Simulation summary

Formula  Symmetry  Method  Energy above hull [meV/atom]  Density [g/cm³]
TiFe2Ba3O8  Ama2  r²SCAN+U  29  5.78